Simulation summary

Formula, Space group, Theory, Result
MgCu4Zn3, "P4/mmm, No. 123", r²SCAN, unscreened plasma energy of free electrons 8.96 eV; least unscreened plasma energy over polarisations 8.77 eV; lowest plasmon 13.05 eV; plasmonic quality −ε1/ε2 at 633 nm 5.2; sunlight absorbed by an opaque piece 19 %; daylight through a 10 nm film 52 %
HfRh2Pt8, "C2/m, No. 12", r²SCAN, field gradient Vzz (Hf) -2.60 ×10²¹ V/m²; quadrupole coupling size (Hf) 212 MHz; highest NQR line (Hf) 45.3 MHz; field gradient Vzz (Rh) 1.24 ×10²¹ V/m²
Ba2CaSnS4, "P2/m, No. 10", r²SCAN+rVV10, computed least direct gap with spin-orbit coupling 2.09 eV
CaSc2AlO, "P4/mmm, No. 123", r²SCAN, unscreened plasma energy of free electrons 2.89 eV; least unscreened plasma energy over polarisations 2.62 eV; lowest plasmon 0.64 eV; width of clear window above plasmon 0.09 eV; sunlight absorbed by an opaque piece 49 %; daylight through a 10 nm film 24 %